DFT results

1. MnOs3Al2 (space group P-3m1), gap: HSE06: Meep, on r2SCAN reticle-induced offset in best focus between two pitches 7.5 nm, image contrast of the mask's dense lines 95.6 %
2. Ti2B3 (space group Cmcm), gap: HSE06: Meep, on r2SCAN reticle-induced offset in best focus between two pitches 6.2 nm, image contrast of the mask's dense lines 96.3 %